Calculated properties

## dolomite-type MgSn(BO₃)₂, N_{O} center
r²SCAN with HSE06 band edges results
trap level Et − Ev (2+/3+): 0.29 eV
trap depth Ec − Et (2+/3+): 5.55 eV
trap level Et − Ev (+/2+): 1.08 eV
trap depth Ec − Et (+/2+): 4.76 eV
trap level Et − Ev (0/+): 1.44 eV
trap depth Ec − Et (0/+): 4.40 eV

## BeCdSi2P4 [I-4], Si on Be's site
DFT-HSE06 results
remark: further charges may be stable
trap level Et − Ev (+/2+): 1.27 eV
trap depth Ec − Et (+/2+): 0.79 eV
trap level Et − Ev (0/+): 1.67 eV
trap depth Ec − Et (0/+): 0.39 eV

## ferroelectric orthorhombic ZrO₂, Si_{Zr} center
DD-RSH-CAM results
remark: further charges may be stable
trap level Et − Ev (2+/4+): 1.57 eV
trap depth Ec − Et (2+/4+): 4.87 eV
trap level Et − Ev (0/2+): 1.90 eV
trap depth Ec − Et (0/2+): 4.55 eV
trap level Et − Ev (-/0): 5.44 eV
trap depth Ec − Et (-/0): 1.01 eV

## orthorhombic Hg2 Mg1 S3 [Cmc2₁], V_{Hg} center
r²SCAN+rVV10 with HSE06 band edges results
remark: further charges may be stable
trap level Et − Ev (3+/4+): 0.13 eV
trap depth Ec − Et (3+/4+): 1.62 eV
trap level Et − Ev (2+/3+): 0.18 eV
trap depth Ec − Et (2+/3+): 1.57 eV
trap level Et − Ev (0/2+): 0.77 eV
trap depth Ec − Et (0/2+): 0.98 eV